| Crystal | Space group | Theory | Result |
|---|---|---|---|
| Ru2CoAl3 | #65 | LDA | unit cell volume 148.8 Å³; number of formula units Z 2; volume per atom 12.40 Å³ |
| Ge2InSbTe5 | Cm | GGA-PBEsol | unit-cell volume 526.8 Å³; number of atoms in the cell 18 |
| LaPd2Sb2 | #129 | optB88-vdW | cell volume (Z = 2) 240.2 Å³ |
| Sc2MnGeO6 | #146 | r²SCAN | cell volume V (hexagonal axes) 332.2 Å³; number of formula units Z 3; volume per atom 11.07 Å³ |
| CaV2Ga4 | #139 | r²SCAN | unit cell volume (Z = 2) 235.5 Å³ |
| OsCuC5N6O | #107 | r²SCAN | conventional cell volume 594.3 Å³; number of atoms in the cell 28; volume per atom 21.22 Å³ |
| Heusler HoCu2In | - | GGA-PBEsol | unit cell volume (Z = 4) 274.9 Å³ |
| YMoN3 | #26 | HSE | unit cell volume (Z = 2) 128.7 Å³; volume per atom 12.87 Å³ |